Simulation summary

Se4 Sn1 Zn2 [#82], Sn self-interstitial by r2SCAN+rVV10 with HSE06 band edges (remark: further charges may be stable) -> number of unpaired electrons (q = +4) 0.00, number of unpaired electrons (q = +3) 1, number of unpaired electrons (q = +2) 0.00, number of unpaired electrons (q = 0) 0.00
Au2 Sn3 Sr2 [#63] by DFT (r2SCAN) -> absorption cross section per particle volume (C_abs/V) for a small sphere immersed in water, 400 to 700 nm 15 μm²/μm³, absorption cross section per particle volume (C_abs/V) for a small sphere immersed in water, 700 to 1350 nm 7.4 μm²/μm³
B1 Mn2 [#140] by BEEF-vdW -> electronic density of states near the Fermi level (within about 0.2 eV) 0.911 states/eV per atom
2H-BaNiO3, biaxially strained by +3% in the (0001) plane by DFT (PBEsol) -> minimum optical phonon frequency ω_min at the Γ point (imaginary modes negative) -35.32 cm-1
La3NbBi5 [P63/mcm] by DFT (PBEsol) -> electronic density of states near the Fermi level (within about 0.4 eV) 0.645 states/eV per atom
Al1 Mn1 Pt1 [#194] by BEEF-vdW -> K0 114 GPa
As4 Ti4 Zr3 [#71] by DFT (r2SCAN) -> Zr 4d PDOS at EF (states/eV/Zr atom) 0.48, Ti 3d PDOS at EF (states/eV/Ti atom) 0.94, As 4s PDOS at EF (states/eV/As atom) 0.010, As 4p PDOS at EF (states/eV/As atom) 0.059
Ag2 H1 O14 P4 Rb3 [#2] by hybrid DFT (HSE06) -> theoretical smallest direct gap 2.44 eV
KMoSbO5 [P21/c] by DFT (r2SCAN) -> shear modulus 16.1 GPa, Young's modulus E 40.6 GPa, Poisson coefficient 0.26, volumetric mass density 3.94 g/cm³, B 26.2 GPa, elastic anisotropy (universal index) 0.99
Cu4 Ge2 Sn2 Tb3 [#71] by DFT (r2SCAN) -> volume per atom 19.0 Å³ per atom
Mg3 Ru1 Zn8 [#156], neutral Mg monovacancy (next to 4 Mg and 12 Zn), relative to the pure elements, supercell of 36 atoms by PET-OMAD-S (machine-learned potential) -> defect formation enthalpy ΔHf 1.33 eV
AgCuCd2F8 [P-1] by DFT (r2SCAN) -> energy above the hull (EAH) 32 meV per atom, E_coh 3.34 eV per atom, volumetric mass density 5.87 g/cm³
RbCuCl4 [C2/c] by r2SCAN + SOC -> valence-band spin splitting Δv 0.00 meV, valence-band spin-splitting strength αv 0.00 eV Å, conduction band spin-splitting energy 0.00 meV, CB spin-splitting coefficient α 0.00 eV Å
RbMg4Bi2As [P4/mmm] by r2SCAN+rVV10 -> n(As 4s) per atom summed over filled states 1.8, centroid of the occupied As 4s PDOS (E_VBM = 0) -11.02 eV, n(As 4p) per atom summed over filled states 5.0, centroid of the occupied As 4p PDOS (E_VBM = 0) -3.04 eV
Mn3Cr3Sn2O16 [Cm], 119Sn Mössbauer spectrum by DFT (r2SCAN) -> average isomer shift relative to CaSnO3 or SnO2 0.20 mm/s
Mo2 Ta1 Zr1 [#225] by DFT-LDA -> electronic density of states near the Fermi level (within about 0.2 eV) 1.062 states/eV per atom, Fermi velocity averaged over the Fermi surface 5.530 10⁵ m/s
PtIn2 [Fm-3m], +2.4% biaxial strain in the (111) plane by DFT (r2SCAN) -> minimum optical phonon frequency ω_min at the Γ point (imaginary modes negative) 123.1 cm-1
Ir3Cu5 [P4/nmm] by PET-MAD, harmonic, on a structure that the potential relaxed and DFT didn't -> lowest zone-center optical phonon frequency (MLIP, imaginary shown as negative) 7 cm-1, highest Γ-point phonon frequency without LO-TO splitting (machine-learning potential) 245 cm-1, MLIP-predicted frequency of the softest cell-doubling mode (negative for an unstable mode) 3 cm-1, wavenumber of the largest imaginary mode from a machine-learned force field (written as negative, 0 if absent) 0 cm-1, MLIP maximum phonon frequency 250 cm-1, average vibrational frequency calculated with a machine-learned force field 151 cm-1
S1 Se2 Zr1 [#11] by r2SCAN+rVV10 -> volume per atom 22.8 Å³ per atom
Au1 Se1 Tl1 [#63] by DFT (r2SCAN) -> net magnetic moment μ 0.00 μB per atom
Co1 Ir4 Rh1 [#36] by DFT (r2SCAN) -> ΔEf 0.03 eV per atom
Ir2 La1 Sb1 Sn1 [#129] by DFT (r2SCAN) -> volume per atom 21.7 Å³ per atom
Ba4InO [I41/a], (001) surface, 4.5 Å film by hybrid DFT (HSE06) -> work function Φ 2.18 eV
Mg1 Mo2 O4 [#227] by r2SCANh -> theoretical band gap 2.49 eV